According to r²SCAN, tetragonal BaZn₂Ga₂ (space group I4/mmm) has an average volume per atom of 21.9 Å^3/atom.
At the r2SCANh level, tetragonal LiCu₇In₈S₁₆ (space group I-4) shows an average volume per atom of 21.3 Å^3/atom.
According to r²SCAN, monoclinic Ti₂Ta₂Nb₂C₃ (space group C2/m) (+0.75% uniaxial strain along [100]) has an average volume per atom of 13.7 Å^3/atom.
At the r2SCAN+rVV10 level, orthorhombic SnS₂ (space group Ibam) shows an average volume per atom of 29.0 Å^3/atom.
At the HSEsol level, tetragonal SrCaLi (space group P4/nmm) shows an average volume per atom of 41.0 Å^3/atom.
At the r²SCAN level, AlMo2N5 (space group P-3) shows an average volume per atom of 14.1 Å^3/atom.
According to r2SCAN+rVV10, La2AsBr2 (space group P-3m1) has an average volume per atom of 32.4 Å^3/atom.
According to SOGGA11, ZrTi2V6 (space group C2/m) has an average volume per atom of 16.0 Å^3/atom.